First-principles data

| formula | space group | theory | mixing energy relative to K2ScBiTe4 and Cs2ScBiTe4 in the P2/m structure [meV per atom] |
|---|---|---|---|
| BiScKCsTe4 | #10 | SCAN | 3.015 |